First-principles data

r2SCAN+rVV10 gives the 121Sb Mössbauer parameters of La6SbAs2Se3 (C2/m) an isomer shift against InSb (Sb) of 1.15 mm/s, a quadrupole coupling (Sb) of -0.68 mm/s, a field gradient Vzz (Sb) of 1.56 ×10²¹ V/m² and a field gradient's asymmetry (Sb) of 0.24.

DFT (r2SCAN) gives Cu2Sb-type manganese aluminum germanide(100) (P4/nmm) (MnAlGe-terminated, with MnAlGe beneath) a moment within spheres of topmost atoms (Mn) of 3.46 μB.

hybrid DFT (HSE06) gives a C-on-O substitution paired with a Ga self-interstitial in beta-gallia (remark: shallow levels aren't counted) a lowest stable charge of 1 e.

r2SCAN with HSE06 band edges gives the In vacancy in Al2InP3 (Cc) (remark: further charges may be stable) a transition level above valence band (-2/-3) of 1.69 eV and a transition level below conduction band (-2/-3) of 0.63 eV.

DFT-PBEsol predicts that Mn4C3O (R-3m) has a formation energy of -0.2 eV per atom.

evGW0@r2SCAN gives Bi2CuAuO2S2 (P-4m2) a calculated band gap of 0.9 eV.

r2SCAN+rVV10 predicts that Fm-3m TiC(100) on R3c ZnSnO3(11-20) has a shortest distance across of 1.94 Å and an interface dipole of -1.34 eV.

DFT (r2SCAN) predicts that Al5C3N (P63mc) has an electrons per atom (filled shells, Al 3p) of 1.2, a band centre from the valence band top (filled shells, Al 3p) of -5.30 eV, an electrons per atom (filled shells, C 2p) of 3.9, a band centre from the valence band top (filled shells, C 2p) of -3.16 eV, an electrons per atom (filled shells, N 2p) of 4.5 and a band centre from the valence band top (filled shells, N 2p) of -4.51 eV.